compound  symmetry  method  result
hexagonal MoNiAs  P-62m  MACE-MPA-0 (machine-learned potential)  unit cell volume (9 atoms) 120.7 Å³
orthorhombic ScInS<sub>3</sub>  Fddd  r2SCAN+rVV10  unit cell volume (Z = 16) 1746 Å³